Task: estimate the r2SCAN+rVV10 result for rhombohedral CaCN2(01-12) grown on rhombohedral CdCN2(01-12).
Answer: work of separation 1.19 J/m², shortest distance across 2.37 Å and interface dipole -0.436 eV

Q: What does r2SCAN+U give for francium barium chromium fluoride (FrBa2Cr2F11) (I4/mmm)?
A: The sizes of spin moments (with spin-orbit coupling, Cr) is 2.39 μB.

Task: estimate the DFT-LDA result for Y2SeO6 (I-42m) (remark: doubtful: it includes the strain energy of another functional's geometry).
Answer: formation energy -2.7 eV/atom

Task: estimate the HSE result for thallium cobalt plutonium sulfide (TlCoPuS3) (P21/m).
Answer: calculated band gap 1.5 eV

Q: What does r2SCAN+U give for Na2TlCeBr6 (R3)?
A: The energy above hull is 33 meV/atom and the density is 4.18 g/cm³.

Task: estimate the GGA-PBEsol result for LaLu3O6 (R3).
Answer: lowest optical phonon at the zone centre (negative if imaginary) 107.5 cm⁻¹, mean electronic relative permittivity 4.496, long-wavelength refractive index (mean over directions) 2.120 and birefringence (extraordinary less ordinary index) -0.062

Q: What does r2SCAN+rVV10 give for dysprosium zirconium antimonide (DyZrSb) (I4/mmm)?
A: The plasma frequency is 2.72 eV, the rms Fermi velocity is 2.74 ×10⁵ m/s, the resistivity times mean free path is 20.7 ×10⁻¹⁶ Ω m², the lowest plasma frequency is 2.20 eV, the highest plasma frequency is 2.95 eV and the resistivity times mean free path along best axis is 17.9 ×10⁻¹⁶ Ω m².

Task: estimate the r²SCAN result for the Ti-Rh-Au compound Ti3Rh4Au (R-3m).
Answer: interband ε2 (0.5 eV) 59, interband ε2 (0.75 eV) 43, interband ε2 (1 eV) 32, interband ε2 (1.25 eV) 28, interband ε2 (1.5 eV) 28 and interband ε2 (2 eV) 21

Task: estimate the r2SCAN+rVV10 result for Cs2Rb2CdAs2 (R-3m).
Answer: quadrupole coupling size (As) 76.7 MHz and highest NQR line (As) 38.3 MHz

Task: estimate the r²SCAN result for CsBiBrF3 (C2/m).
Answer: electrons per atom (filled shells, Cs 5p) 6.0, band centre from the valence band top (filled shells, Cs 5p) -6.17 eV, electrons per atom (filled shells, Bi 6s) 1.8, band centre from the valence band top (filled shells, Bi 6s) -8.07 eV, electrons per atom (filled shells, Bi 6p) 1.2 and band centre from the valence band top (filled shells, Bi 6p) -3.63 eV

Task: estimate the r²SCAN result for the Mg-Pd-Ga compound MgPd4Ga3 (R-3m).
Answer: reflectance (450 nm) 37 %, reflectance (550 nm) 40 %, reflectance (633 nm) 72 % and reflectance (650 nm) 78 %

Q: What does r2SCAN+rVV10 give for Bi2Hg4TaO4F4 (P-1)?
A: The bulk modulus is 78 GPa.